Simulation summary

We ran PBEsol+DMFT on tetragonal TiPtGe in P42/mmc and found that its coefficient of the T-linear term in the electronic heat capacity is 3.066 mJ/(mol K²). We ran PBEsol+DMFT on orthorhombic V3Rh3Co2 in Immm and found that its coefficient of the T-linear term in the electronic heat capacity is 38.064 mJ/(mol K²). We ran PBEsol+DMFT on tetragonal CaYTiPt2 in I-4m2 and found that its coefficient of the T-linear term in the electronic heat capacity is 13.625 mJ/(mol K²). When rhombohedral HfCoNiSi3 in R3m is calculated with PBEsol+DMFT, the coefficient of the T-linear term in the electronic heat capacity is 4.920 mJ/(mol K²). When tetragonal Co4PtAl3 in P4mm is calculated with PBEsol+DMFT, the coefficient of the T-linear term in the electronic heat capacity is 137.76 mJ/(mol K²). We ran PBEsol+DMFT on a (001)-oriented surface of monoclinic Ru2O5 in C2/m (9.7 Å slab) and found that its coefficient of the T-linear term in the electronic heat capacity is 20.608 mJ/(mol K²). We ran PBEsol+DMFT on hexagonal LaCo in P63/mmc (biaxially strained by -1% in the (0001) plane) and found that its coefficient of the T-linear term in the electronic heat capacity is 16.474 mJ/(mol K²). We ran PBEsol+DMFT on Zr2VFe3 in R-3m and found that its coefficient of the T-linear term in the electronic heat capacity is 51.138 mJ/(mol K²).